Mn$_{4}$Co$_{3}$ (space group R-3, rhombohedral)
functional: r²SCAN
magnetic moment: 13.08 μB per formula unit

K$_{2}$PtO$_{2}$ (space group Immm, orthorhombic)
functional: HSE06+D3
magnetic moment: 0.00 μB per formula unit

Ba$_{2}$AuCd$_{5}$ (space group Cmcm, orthorhombic)
functional: r²SCAN
magnetic moment: 0.00 μB per formula unit

MgAl$_{2}$Te$_{2}$S$_{2}$ (space group R-3m, rhombohedral)
functional: r2SCAN+rVV10
magnetic moment: 0.00 μB per formula unit

V$_{5}$MnFe$_{4}$ (space group P4/mmm, tetragonal)
functional: PBEsol+SOC
remark: another spin order may be lower
magnetic moment: 2.87 μB per formula unit

Ti$_{4}$Ga$_{5}$Sn (space group P4/m, tetragonal)
functional: r²SCAN
magnetic moment: 0.00 μB per formula unit

Y$_{2}$Ta$_{2}$O$_{5}$N$_{2}$ (space group I4$_{1}$22, tetragonal)
functional: r²SCAN
magnetic moment: 0.00 μB per formula unit

CsHgAs (space group Cmcm, orthorhombic)
functional: r²SCAN
magnetic moment: 0.00 μB per formula unit